Simulation summary

At the r2SCAN level, a dilute Cu dopant in Co7NiSi16 (space group #225) (remark: it replaces Ni; with a chemical potential of -1.46 eV for the replaced atom) shows a solution enthalpy referenced to the pure solute element of -0.10 eV.
At the r2SCAN level, LaSc2P3 (space group P-3m1) shows a bulk modulus B of 90 GPa.
According to r2SCAN+rVV10, amorphous Al–P–B–O (23.3 at.% Al, 9.1 at.% P, 4 at.% B and 63.6 at.% O) (remark: a learned potential made the glass) has an average Z*(Al) of 2.79 e, an average Z*(B) of 2.24 e, an average Z*(O) of -1.67 e and an average Z*(P) of 3.53 e.
According to r2SCAN with HSE06 band edges, antisite Ca on the Zn sublattice in Ca3Zn3Te2O12 (space group #230) (in the growth that favours it most) has a formation energy E_f of the defect with charge 0 for a Fermi level at the top of the valence band of 1.44 eV.
According to r2SCAN+U, CoIrAsO6 (space group #163) (at 300 K) has a median mean free path of heat-carrying phonons of 54 nm, a median group velocity v_g of the heat carriers of 3.1 km/s and a median relaxation time of heat-carrying phonons of 15 ps.
At the r2SCAN level, Sr3BiRhO6 (space group R-3c) shows a size of the O NMR quadrupolar coupling C_Q of 3.97 MHz and an O NQR frequency ν_NQR (highest line) of 1.11 MHz.
At the SevenNet-0 (machine-learned potential) level, WMoSi4C6 (space group #156) shows an elastic modulus C44 of 53.82 GPa, an isotropic Poisson ratio (VRH) of 0.354, a polycrystalline longitudinal sound velocity of 7.329 km/s, an aggregate shear-wave velocity V_S of 3.480 km/s and a θ_D^el of 521.0 K.
At the r2SCAN+rVV10 level, the Ta3B2(100)/Te(10-10) interface (remark: this method failed a lab check: work of separation) shows a W_sep of 3.27 J m⁻².
At the r2SCAN level, HoScHg (space group #62) shows a bulk modulus B of 72 GPa.
According to N12, La3FeGe (space group #99) has a lowest zone-centre optic mode frequency (negative when imaginary) of 31.18 cm^-1.
According to PET-OMAD-S (machine-learned potential), MoAl5 (space group Amm2) has a lowest zone-centre optic mode frequency (negative when imaginary) of 128.9 cm^-1.
According to HSE06+BSE, C10H14O4Pt (space group #2) (+1% biaxial strain in the (001) plane) has a first bright exciton energy E_X of 2.867 eV.
According to PBEsol, SrInAgSe3 (space group #63) has a lowest zone-centre optic mode frequency (negative when imaginary) of 11.28 cm^-1.
According to r2SCAN, Mg2Sc2Zr6C3N7 (space group #47) has a formation energy of -1.6 eV/atom.
When unstrained Si3N4 (β, P63/m) is measured, the refractive index is 2.04 (single crystal, at 589 nm, along c, immersion). When unstrained Si3N4 (γ, spinel, Fd-3m) is measured, the exciton binding energy is 0.65 eV (approximate). At the HSE06+BSE level, β-Si3N4 (-2% uniaxial strain along [0001]) shows a lowest direct exciton binding energy of 0.498 eV and a refractive index at 589 nm including excitonic effects of 2.088.
At the r2SCAN+rVV10 shifted to the HSE06 gap level, Ag2CdSiTe2Se2 (space group #5) shows a n at 589 nm along the indicatrix axis 8° from the crystallographic c axis of 3.08, a refractive index n_b at 589 nm of 3.11 and a RI at 589 nm (almost normal to the bc plane) of 3.26.
According to r2SCAN, Co3In2Sn2 (space group #71) has a modulus of rigidity of 62 GPa and an elastic modulus of 159 GPa.
According to r2SCAN, a Hf atom occupying an Al lattice site next to a Mg atom occupying an Al lattice site in 2H-AlN has a complex binding energy (energy cost of separating the pair) for Hf_Al• + Mg_Al× → (Hf_Al-Mg_Al)• of 0.19 eV, a complex binding energy (energy cost of separating the pair) for Hf_Al• + Mg_Al′ → (Hf_Al-Mg_Al)× of 0.62 eV and a complex binding energy (energy cost of separating the pair) for Hf_Al× + Mg_Al′ → (Hf_Al-Mg_Al)′ of 0.18 eV.
At the r2SCAN+rVV10 with HSE06 band edges level, a N atom occupying a S lattice site in ordered Hg0.75Cd0.25S (space group #31) (site 2a at 0 0.83 0.13, in the growth that favours it most) shows a formation energy E_f of the defect with charge +3 for a Fermi level at the top of the valence band of 2.89 eV, a formation energy E_f of the defect with charge +2 for a Fermi level at the top of the valence band of 3.32 eV and a formation energy E_f of the defect with charge -1 for a Fermi level at the top of the valence band of 4.51 eV.
According to r2SCAN, Mn2Au3Si (space group P21/m) has a ρ of 12.29 g cm⁻³, an energy relative to competing phases of 107 meV/atom, a cohesive energy per atom of 3.74 eV/atom and a density of states at the Fermi level of 0.27 per eV per atom.
At the r2SCAN+rVV10 level, GaGeS (space group #166) (at 300 K) shows a frequency at 50% cumulative lattice thermal conductivity of 67 cm^-1 and a frequency at 90% cumulative lattice thermal conductivity of 119 cm^-1.
According to MACE-MPA-0 (machine-learned potential), MgHfZn2 (space group Fm-3m) has a lowest zone-centre optic mode frequency (negative when imaginary) of 125.8 cm^-1.
At the r2SCAN+rVV10 level, Pb2HgO2I2 (space group #12) shows a volume of 26 Å³ per atom.
According to PET-OMat-S (machine-learned potential), TiIrGe (space group #187) (-0.75% uniaxial strain along [0001]) has a lowest zone-centre optic mode frequency (negative when imaginary) of 102.6 cm^-1.
At the PBEsol level, Sr2AuN (space group #166) (remark: doubtful) shows an electron effective mass of 0.14 mₑ.
At the r2SCAN level, kotoite-type Cd3(BO3)2 shows a highest polar LO phonon frequency of 1353 cm^-1.
According to r2SCAN+U, PuOCl (space group P4/nmm) has a shortest Pu–O bond length of 2.35 Å and a shortest Pu–Cl bond length of 3.12 Å.
According to r2SCAN, crystalline ZrC/a-ZrO2, with 7 O/nm² at the interface (remark: a learned potential made the glass; this method failed its lab check) has an effective work function of 3.837 eV.
At the r2SCAN level, Sc3HfFe2Co2Sn4 (space group #6) shows a ρ of 7.49 g cm⁻³, an energy relative to competing phases of 141 meV/atom, a cohesive energy per atom of 4.54 eV/atom and a density of states at the Fermi level of 0.50 per eV per atom.
At the HSE06 level, LaLu3As4 (space group #65) (remark: doubtful: it includes the strain energy of another functional's geometry) shows a formation energy of -1.7 eV/atom.
According to r2SCAN, pseudowollastonite-type BaGeO3 (space group #15) has an average on-site IFC (Ba) of 97 N/m, an average on-site IFC (Ge) of 584 N/m and an average on-site IFC (O) of 228 N/m.
According to r2SCAN, LaYCu2O2Te2 (space group #99) has a wavenumber of the most intense infrared band of 309 cm^-1, an integrated molar absorption coefficient of the strongest IR band of 3010 km/mol, a total IR intensity of 5741 km/mol and a highest polar LO phonon frequency of 527 cm^-1.